First-principles data

We ran r2SCAN+rVV10 on CuGa2Se3Br [Cm] and found that its closest Cu–Se contact distance is 2.36 angstrom, its closest Ga–Br contact distance is 2.36 angstrom and its closest Ga–Se contact distance is 2.40 angstrom.

When SrIr2Ge2 [I4/mmm] is calculated with r²SCAN, the shear modulus of elasticity is 72.5 GPa, the elastic modulus (E) is 177 GPa, the Poisson's ratio σ is 0.22, the ρ_calc is 10.8 g/cm^3, the bulk modulus is 97.7 GPa and the elastic anisotropy index Aᵁ is 0.51.

We ran r2SCAN+rVV10 on a CuCl (110)/Cu2ZnSnS4 (100) junction, fit 2 and found that its interfacial work of separation is 0.405 J/m2 and its minimum atom–atom distance between film and substrate is 2.16 angstrom.

When a MoTe2/PtTe2 van der Waals heterostructure is calculated with r2SCAN+rVV10 with HSE06 band edges (remark: this method failed a lab check: barrier for holes), the band offset VBM(PtTe2) − VBM(MoTe2) is 0.606 eV.